Simulation summary

gamma-MgH$_{2}$ (No. 60) | HSE | net moment per formula unit: 0.00 μB
Sr$_{2}$YAlO$_{5}$ (No. 14) | r2SCAN+rVV10 | net moment per formula unit: 0.00 μB
Zn$_{2}$AlTaN$_{4}$ (No. 7) | HSE | net moment per formula unit: 0.00 μB
Ta4NbC5 (I4/m) | r²SCAN | net moment per formula unit: 0.00 μB